Simulation summary

crystal, symmetry, method, result
Ga2B2N3As, P3m1, rev-vdW-DF2, reflectance at 589 nm 64.17 %; n at 589 nm 0.890; extinction coefficient k at 589 nm 2.524; n at 193 nm 1.233; extinction coefficient k at 193 nm 1.746
Cu3Au2Sn, C2, GGA-PBEsol, reflectance at 589 nm 66.85 %; n at 589 nm 1.954; extinction coefficient k at 193 nm 1.853